Simulation summary

Within PBE0, a Mg–Si defect pair (Mg_Hf–Si_Hf) in baddeleyite-type HfO2 is found to have a binding energy of the complex (Mg_Hf⁻² + Si_Hf⁰ -> (Mg_Hf–Si_Hf)⁻², > 0 is attractive) of 0.60 eV. Within PBE0, a Be–vacancy defect pair (Be_Ga–V_Ga) in monoclinic Ga2O3 (remark: Be_Ga–v_Ga can rearrange into a lower defect; v_Ga can rearrange into a lower defect) is found to have a binding energy of the complex (Be_Ga⁻¹ + V_Ga⁻¹ -> (Be_Ga–V_Ga)⁻², > 0 is attractive) of -0.09 eV. Within PBE0, Mg on Al's site next to a vacancy of O in theta-Al2O3 (space group C2/m) is found to have a binding energy of the complex (Mg_Al⁻¹ + V_O⁺² -> (Mg_Al–V_O)⁺¹, > 0 is attractive) of 1.30 eV and a binding energy of the complex (Mg_Al⁻¹ + V_O⁰ -> (Mg_Al–V_O)⁻¹, > 0 is attractive) of 0.39 eV. Within r2SCAN, a C–F defect pair (C_O–F_i) in alpha-quartz SiO2 (space group No. 154) (remark: C_O–F_i can rearrange into a lower defect; F_i can rearrange into a lower defect) is found to have a binding energy of the complex (C_O⁺² + F_i⁻¹ -> (C_O–F_i)⁺¹, > 0 is attractive) of 4.99 eV, a binding energy of the complex (C_O⁰ + F_i⁰ -> (C_O–F_i)⁰, > 0 is attractive) of 4.18 eV and a binding energy of the complex (C_O⁰ + F_i⁻¹ -> (C_O–F_i)⁻¹, > 0 is attractive) of 0.74 eV.